First-principles data

- barium lead magnesium fluoride (BaPb3Mg2F12) (space group #38): r2SCAN meta-GGA conventional cell volume 496.7 Å³, number of formula units Z 2, volume per atom 13.80 Å³